At the r2SCAN meta-GGA level, beta-strontium imide (SrNH) shows a S_vib at 50 K of 6.3 J/(mol K), a S_vib at 100 K of 20.7 J/(mol K), a S_vib at 200 K of 46.5 J/(mol K), a S_vib at 298 K of 66.3 J/(mol K), a S_vib at 600 K of 107.7 J/(mol K) and a S_vib at 1000 K of 140.7 J/(mol K).
At the r2SCAN meta-GGA level, ordered MgIn4.5Ga0.5 [P4/mmm] shows a cohesive energy of 2.35 eV per atom, a DOS(EF) of 0.40 per eV per atom, an unrenormalised electronic heat capacity coefficient of 5.64 mJ/(mol K²) and a mass density of 6.56 g/cc.
At the r2SCAN meta-GGA level, AlCu4Si [Cmcm] shows a ΔE_hull of 81 meV atom⁻¹, a cohesive energy of 4.05 eV per atom, a DOS(EF) of 0.27 per eV per atom, an unrenormalised electronic heat capacity coefficient of 3.84 mJ/(mol K²) and a mass density of 6.72 g/cc.
At the PBEsol+DMFT level, Sc2PdAg [Fm-3m] shows an electronic specific heat coefficient of 7.356 mJ/(mol K²).